First-principles data

Formula, Method, Remark, Barrier height for holes going from the semiconductor to the insulator [eV]
film of amorphous Sc0.5Ta0.5O1.71N0.19 on 4H-SiC, r2SCAN with hybrid band edges, a learned potential made the glass, 1.625